compound	space group	functional	remark	result
AgPbBr2Cl	Pm	DFT (PBEsol)	-	volume of the unit cell (Z = 1) 172.7 Å³; volume per atom 34.53 Å³
4H-Cu	P63/mmc	TM	-	volume of the unit cell (4 atoms) 45.42 Å³; volume per atom 11.35 Å³
CdHgSe2	I-42d	DFT-LDA	-	volume of the unit cell 439.7 Å³; number of formula units Z 4; volume per atom 27.48 Å³
AuInGeS4	I-4	PET-OMAD-S+D3(BJ) (machine-learned potential)	-	volume of the unit cell (Z = 2) 311.2 Å³
cubic Ca3GeP	Pm-3m	r2SCAN meta-GGA	-	volume of the unit cell (Z = 1) 154.7 Å³; volume per atom 30.93 Å³
monoclinic CdOI2	C2/c	r²SCAN+rVV10	-	volume of the unit cell 2904 Å³; number of atoms in the cell 96
cubic Y4PSe3	Pm-3m	DFT-LDA	-	volume of the unit cell 177.0 Å³; number of atoms in the cell 8
triclinic Ir4Al5	P-1	DFT (PBEsol)	doubtful: it relaxed to a cell whose proportions differ from the given one's by over 8%	volume of the unit cell (Z = 1) 126.6 Å³
trigonal Eu2NBr2	P-3m1	DFT (PBE)	-	volume of the unit cell 138.6 Å³; number of formula units Z 1; volume per atom 27.71 Å³
hexagonal Ru3GaGe2	P-6m2	DFT (PBEsol)	-	volume of the unit cell 98.67 Å³; number of atoms in the cell 6; volume per atom 16.44 Å³
Ta8Ni	I4/mmm	DFT (PBEsol)	-	volume of the unit cell 304.0 Å³; number of formula units Z 2
orthorhombic AsF3	Ama2	DFT-LDA	-	volume of the unit cell 227.0 Å³; number of formula units Z 4
triclinic Zn16Hf15VO48	P1	r2SCAN meta-GGA	-	volume of the unit cell (80 atoms) 928.0 Å³; volume per atom 11.60 Å³
Bi2Se2Te	Immm	HSE06+D3(BJ)	-	volume of the unit cell (10 atoms) 308.7 Å³
orthorhombic FeZrOF5	Pmc21	DFT (PBE)	-	volume of the unit cell (Z = 2) 223.2 Å³
rhombohedral Li3Al2	R-3m	DFT (PBEsol)	-	volume of the unit cell (hexagonal axes, Z = 3) 238.2 Å³
tetragonal BaPbHf2O6	P4/mmm	DFT (PBEsol)	-	volume of the unit cell (10 atoms) 141.3 Å³; volume per atom 14.13 Å³
CdZn4SSe4	I-4m2	PET-MAD-S 1.6 (machine-learned potential)	-	volume of the unit cell 463.4 Å³; number of atoms in the cell 20
cubic CsGeI3	Pm-3m	DFT (PBEsol)	-	volume of the unit cell (Z = 1) 198.5 Å³
Cu3Zr2TiN6	C2/m	DFT (PBEsol)	-	volume of the unit cell 256.6 Å³; number of formula units Z 2; volume per atom 10.69 Å³
luzonite-type Ga3InP4	P-43m	PBE+D3	-	volume of the unit cell 176.6 Å³; number of formula units Z 1; volume per atom 22.08 Å³
GaBr3	P21/c	HSE06 hybrid DFT	-	volume of the unit cell (16 atoms) 685.4 Å³
trigonal Ca2Sb2Te2S3	P-3m1	r²SCAN+rVV10	-	volume of the unit cell (Z = 1) 243.3 Å³; volume per atom 27.03 Å³
tetragonal BaCaAs	I4/mmm	r²SCAN+rVV10	-	volume of the unit cell (12 atoms) 384.6 Å³
MgBe2S3	Cc	DFT (PBEsol)	-	volume of the unit cell 398.4 Å³; number of atoms in the cell 24
rhombohedral Ni3In2Sn3	R-3m	r²SCAN+rVV10	-	volume of the unit cell (hexagonal axes) 449.1 Å³; number of formula units Z 3
trigonal CaMg2F6	P-31m	r2SCAN meta-GGA	-	volume of the unit cell 112.1 Å³; number of formula units Z 1; volume per atom 12.46 Å³
tetragonal LaYAl2O6	P4/mmm	MACE-MPA-0+D3(BJ) (machine-learned potential)	-	volume of the unit cell 104.7 Å³; number of atoms in the cell 10
trigonal NiCo2Si2	P3m1	HSE03	-	volume of the unit cell 57.24 Å³; number of atoms in the cell 5
cubic ZrTaF6	Fm-3m	SevenNet-0 (machine-learned potential)	-	volume of the unit cell 607.2 Å³; number of formula units Z 4
hexagonal LaAuPb	P63mc	r2SCAN meta-GGA	-	volume of the unit cell (Z = 2) 164.0 Å³
hexagonal ScCdGa	P-6m2	r2SCAN meta-GGA	-	volume of the unit cell 58.67 Å³; number of formula units Z 1